Computed values

* Al₂CaO₄ [P6₃]: r2SCAN meta-GGA highest phonon frequency 926 cm-1, highest longitudinal phonon frequency at gamma 926 cm-1, mean phonon frequency 440 cm-1, Debye temperature of the mean phonon frequency 845 K, widest phonon gap 23 cm-1, zero point energy 81.9 meV/atom
* CuF₂O₃W [P2₁/m]: r2SCAN meta-GGA highest phonon frequency 1054 cm-1, highest longitudinal phonon frequency at gamma 1054 cm-1, mean phonon frequency 354 cm-1, Debye temperature of the mean phonon frequency 679 K, widest phonon gap 101 cm-1, zero point energy 65.8 meV/atom
* AgCuGeTe₄Zn [I4̄]: r²SCAN+rVV10 (remark: may be too low, without LO-TO splitting) highest phonon frequency 228 cm-1
* Sr2CaF7 [C2/m]: r2SCAN meta-GGA (remark: has imaginary modes; may be too low, without LO-TO splitting) highest phonon frequency 367 cm-1